Computed values

| Crystal | Symmetry | Method | Calculated band gap [eV] |
|---|---|---|---|
| K₃Na₂TiF₉ (potassium sodium titanium fluoride) | P-3m1 | r²SCAN | 3.00 |
| Ti₄Rb₅O₆F₉ | P-3m1 | HSE | 4.41 |
| C7H13N5 | P-1 | HSE | 6.90 |
| CdSbS₂Br | C2/m | HSE | 2.31 |